Computed values

When tetragonal TaRhCo$_2$ in P4/mmm, No. 123 (-1% biaxial strain in the (100) plane) is calculated with GGA-PBEsol, the atomic volume is 12 A^3/atom.
When monoclinic La$_3$VO$_5$(OH)$_3$ in P2$_1$/m, No. 11 is calculated with r²SCAN+U (remark: without LO-TO splitting), the highest-frequency Γ mode without LO–TO splitting is 3764 cm⁻¹.
We ran r²SCAN on monoclinic InCrO$_2$ in C2/m, No. 12 (-0.75% biaxial strain in the (010) plane) and found that its maximum first-shell bond length around indium is 2.235 Å and its relative change in the (010) interplanar spacing is 0.416 %.
We ran r²SCAN+rVV10 on the hexagonal BaAgSb (0001)/trigonal Ge$_2$Sb$_2$Te$_5$ (0001) interface and found that its interface separation energy is 0.49 J m-2, its shortest interatomic distance across the interface is 3.31 Å and its interface dipole potential is -2.55 eV.
When La3NbPd12 in P4/mmm is calculated with r²SCAN, the shear modulus is 56.2 GPa, the Young's modulus (Y) is 148 GPa, the Poisson's ratio σ is 0.32, the D$_{calc}$ is 10.5 g/cc, the bulk modulus (K) is 134 GPa and the universal anisotropy factor A$_U$ is 0.03.
When tetragonal Mo$_9$Si in P$\bar{4}$m2, No. 115 is calculated with r²SCAN, the D$_{calc}$ is 9.63 g/cc, the energy above the lowest-energy combination of other phases is 87 meV/atom, the cohesive energy (E$_{coh}$) is 5.58 eV atom⁻¹ and the density of states at the Fermi energy is 0.55 per eV per atom.
We ran r²SCAN on orthorhombic Sr$_3$In$_9$Al$_2$ in Immm, No. 71 and found that its atomic volume is 27 A^3/atom.
We ran r²SCAN on SmPtSi in I41md and found that its width of the photon-energy range with hyperbolic dispersion is 0.00 eV and its average interband ε₂ between 800 and 2500 nm is 35.
We ran r²SCAN on trigonal CaEu(OH)$_2$Br$_2$ in P3m1, No. 156 and found that its magnetic polarization J is 0.55 T.
We ran r²SCAN on rhombohedral Sr$_4$RuO$_6$ in R$\bar{3}$c, No. 167 (at 300 K) and found that its median mean free path of heat carriers is 27 nm, its median group velocity of heat-carrying phonons is 2.9 km/s and its median lifetime of heat-carrying phonons is 7.0 ps.
When tetragonal Mn$_2$GeSe$_4$ (101) in I$\bar{4}$2m, No. 121 (15.2 Å film) is calculated with SevenNet-0 (machine-learned potential) (remark: not the ground state), the surface energy per unit area is 0.3 J m-2.
We ran r²SCAN+rVV10 on the cubic Fe (111)/cubic GaAs (111)B interface, coincidence cell 3 (remark: this method failed a lab check: work of separation) and found that its interface separation energy is 3.22 J m-2.
When a (0001) film of Ca2Mg4Zn (about 15 Å thick (on the ordered crystal's own axes), with Cd for the outermost Mg) is calculated with LDA, the calculated E$_{gap}$ is 0.0 eV.
When orthorhombic NiRh$_6$Pt$_5$ in Immm, No. 71 is calculated with r²SCAN, the density of states at the Fermi level is 1.38 per eV per atom.
We ran r²SCAN on HfZrTiPd4As4 in Pm and found that its intraband plasma frequency is 1.01 eV, its rms Fermi velocity ⟨v_F²⟩^(1/2) is 2.31 ×10⁵ m/s, its interconnect figure of merit ρλ is 121 ×10⁻¹⁶ Ω m², its minimum unscreened plasma frequency is 0.79 eV, its highest plasma frequency ω$_p$ in any direction is 1.12 eV and its resistivity scaling figure of merit ρλ for the best axis is 87.1 ×10⁻¹⁶ Ω m².
When La3BeCrS7 in P63 is calculated with r²SCAN, the mean Bader charge on lanthanum atoms is 1.95 e, the mean Bader charge on beryllium atoms is 1.68 e, the mean Bader charge on chromium atoms is 1.37 e and the mean Bader charge on sulfur atoms is -1.27 e.
We ran r²SCAN on tetragonal Cd$_2$GeSe$_4$ in I$\bar{4}$2m, No. 121 and found that its heat of formation is -0.6 eV atom⁻¹.
When cubic Lu$_2$Pb$_2$O$_7$ in Fd$\bar{3}$m, No. 227 (on the lattice of Lu2Sn2O7) is calculated with r²SCAN, the static relative permittivity is 16.
When tetragonal Mg$_5$Si in P4/nmm, No. 129 is calculated with r²SCAN, the atomic volume is 22 A^3/atom.
When USbSe in P4/nmm is calculated with r²SCAN+rVV10, the calculated E$_g$ (with SOC) is 0.00 eV.
We ran optB88-vdW on ScCu2 in I4/mmm and found that its heat of formation is -0.3 eV atom⁻¹.
When Ti10CoAs5 in I422 is calculated with r²SCAN, the minimum cobalt–arsenic bond distance d$_{min}$ is 2.52 Å, the closest Ti–Ti contact distance is 2.52 Å, the minimum titanium–arsenic bond distance d$_{min}$ is 2.58 Å and the minimum titanium–cobalt bond distance d$_{min}$ is 2.59 Å.
We ran GGA-PBEsol on a slab model of the (100) surface of NbPt (about 9 Å thick, with V for the outermost Nb) and found that its N(E) within ~0.2 eV of E$_F$ is 1.141 states/eV per atom, its DOS spin polarization near E$_F$ is -16.87 % and its highest spin moment of any atom is 0.599 Bohr magnetons.
We ran SevenNet-l3i5 (machine-learned potential) on hexagonal Zr$_6$NiIn$_2$ in P$\bar{6}$2m, No. 189 and found that its Voigt–Reuss–Hill shear modulus is 23.47 GPa, its modulus of elasticity (Hill average) is 65.00 GPa, its elastic stiffness c11 is 122.2 GPa, its elastic stiffness c12 is 83.82 GPa, its elastic stiffness c13 is 79.31 GPa and its elastic stiffness c33 is 115.0 GPa.
We ran r²SCAN on tetragonal Sr$_2$Pd$_4$As$_3$P in P$\bar{4}$m2, No. 115 and found that its mean Sr Bader volume is 18.0 Å^3, its mean Pd Bader volume is 19.5 Å^3, its mean As Bader volume is 20.8 Å^3 and its mean P Bader volume is 19.1 Å^3.
When orthorhombic Hf$_2$ZnGa$_3$ in Cmmm, No. 65 is calculated with r²SCAN, the absorption cross section per unit volume of a small sphere in water from 400 to 700 nm is 11 μm²/μm³ and the absorption cross section per unit volume of a small sphere in water from 700 to 1350 nm is 5.4 μm²/μm³.
When a substitutional Ni impurity at the Cu site (NiCu) in CuAu-ordered copper aluminium disulphide is calculated with r²SCAN with HSE06 band edges, the 0–0 transition energy for electron capture starting from charge state +1 is 1.93 eV, the lattice reorganization energy λ (e⁻ capture, initial q = +1) is 0.21 eV, the average phonon energy for electron capture in charge state +1 is 37 meV, the lower-bound Huang-Rhys factor for capture of an electron by the defect with charge +1 is 5.6, the classical barrier height E$_b$ for radiationless electron capture at defect charge +1 is 3.51 eV and the emission peak energy for radiative electron capture in charge state +1 is 1.72 eV.
When hexagonal Rh$_5$B$_4$ in P6$_3$/mmc, No. 194 is calculated with r²SCAN, the maximum ρλ over the transport axes is 16.2 ×10⁻¹⁶ Ω m².
When monoclinic sodium iron double molybdate in C2/c, No. 15 is calculated with r²SCAN+U, the mean Na Bader volume is 9.1 Å^3, the mean Fe Bader volume is 7.4 Å^3, the mean Mo Bader volume is 10.9 Å^3 and the mean O Bader volume is 17.0 Å^3.
We ran r²SCAN on tetragonal Pd$_5$PtAs in P4/mmm, No. 123 and found that its shear modulus is 52.7 GPa, its Young's modulus (Y) is 144 GPa, its Poisson's ratio σ is 0.37, its D$_{calc}$ is 12.2 g/cc, its bulk modulus (K) is 181 GPa and its universal anisotropy factor A$_U$ is 0.56.
We ran r²SCAN+rVV10 on triclinic C$_8$H$_{10}$O$_4$ in P$\bar{1}$, No. 2 and found that its m$_e$* (DOS) is 4.3 m_e, its effective conduction band density of states (300 K) is 2.3e+20 cm^-3, its energy of the next conduction band above the lowest one is 0.17 eV, its effective mass of a hole (m*$_h$) is 31 m_e, its hole density-of-states effective mass is 17 m_e and its N$_v$ at 300 K is 1.8e+21 cm^-3.
When tetragonal Tl$_6$SCl$_4$ (100) in P4/mnc, No. 128 (top layer a half layer of Tl$_2$S, then Tl, from the bulk band edges) is calculated with r²SCAN+rVV10, the VBM depth below vacuum is 4.8 eV.